First-principles data

At the r²SCAN level, Li3AgCl4 [R3m] shows an effective mass of electrons of 0.70 m_e.
According to r²SCAN, Ruddlesden–Popper TiSmNaO$_{4}$ [#129] has an effective mass of electrons of 0.91 m_e.